LaGeNO₂ in Pmma, #51 was studied in DFT (r2SCAN), where its unit-cell volume equals 114.8 Å³ and its number of atoms in the cell equals 10.
MnTaN in P4/nmm was studied in DFT (r2SCAN), where its cell volume equals 69.48 Å³ and its number of formula units Z equals 2.
W2PtIr in Amm2 was studied in DFT (r2SCAN), where its volume of the conventional unit cell equals 242.2 Å³ and its number of atoms in the cell equals 16.
Within SevenNet-0 (machine-learned potential), IrFe₈ intermetallic in I4/mmm, #139 is found to have a unit cell volume of 219.9 Å³ and a number of formula units Z of 2.
Within r²SCAN+rVV10, Al₄As₂S₃ in Cmc2₁, #36 is found to have a unit cell volume (72 atoms) of 1611 Å³.
Within DFT-PBEsol, Mo6CoIr in Pm-3 is found to have a cell volume of 116.8 Å³, a number of formula units Z of 1 and a volume per atom of 14.60 Å³.
Within BLYP, Tb3Fe5O12 in Ia-3d is found to have a unit cell volume (Z = 8) of 1994 Å³.
Mn₃NiSn₈ intermetallic in P422, #89 was studied in MACE-MPA-0 (machine-learned potential) (remark: not the ground state), where its cell volume equals 241.8 Å³ and its number of atoms in the cell equals 12.
In3SbS6 in P21/m was studied in DFT (r2SCAN), where its unit cell volume equals 479.8 Å³ and its number of formula units Z equals 2.
CrV₃S₆ (chromium vanadium sulfide) in P1, #1 was studied in DFT (r2SCAN), where its conventional cell volume (Z = 1) equals 172.2 Å³.
Bi₃InGa₂N₆ (bismuth indium gallium nitride) in P3m1, #156 was studied in DFT-PBEsol, where its unit cell volume (12 atoms) equals 194.0 Å³.
Within r²SCAN+rVV10, Cu₂SiSe₃ in Imm2, #44 is found to have a unit cell volume of 245.3 Å³ and a number of formula units Z of 2.
MgSnO₃ (magnesium tin oxide) in C2/m, #12 was studied in SevenNet-l3i5 (machine-learned potential), where its conventional cell volume equals 246.9 Å³ and its number of formula units Z equals 4.
AlBN2 in P-4m2 was studied in rSCAN, where its volume of the unit cell (4 atoms) equals 32.09 Å³.
TaVO₄ (tantalum vanadium oxide) in C2/m, #12 was studied in DFT (r2SCAN), where its volume of the conventional unit cell equals 265.4 Å³ and its number of atoms in the cell equals 24.
SiIn in I4̄m2, #119 was studied in WC, where its unit cell volume equals 84.62 Å³ and its number of atoms in the cell equals 4.
Within DFT-PBEsol, LiZrIrSn intermetallic in F4̄3m, #216 is found to have a unit cell volume (16 atoms) of 264.4 Å³ and a volume per atom of 16.52 Å³.
Ge2TeS in P4/mmm was studied in DFT-PBE, where its unit-cell volume equals 95.23 Å³ and its number of formula units Z equals 1.
Pb2ZrSnO6 in R3m was studied in MACE-MPA-0+D3(BJ) (machine-learned potential), where its conventional cell volume (hexagonal axes) equals 434.7 Å³, its number of formula units Z equals 3 and its volume per atom equals 14.49 Å³.
Within r²SCAN+rVV10, C₁₄H₁₈Br₂N₂S₂ in P1̄, #2 is found to have a volume of the unit cell of 396.3 Å³, a number of atoms in the cell of 38 and a volume per atom of 10.43 Å³.
LiCaZrAu in F-43m was studied in SCAN+rVV10, where its cell volume V (16 atoms) equals 333.0 Å³.
CuAuIn₄ intermetallic in P4/mmm, #123 was studied in WC, where its cell volume (6 atoms) equals 134.2 Å³.
Within DFT-PBEsol, hcp Pb is found to have a unit cell volume of 60.00 Å³ and a number of atoms in the cell of 2.
Within r²SCAN+rVV10, RbGeCl₂F in P2₁/m, #11 is found to have a unit cell volume (Z = 2) of 291.3 Å³.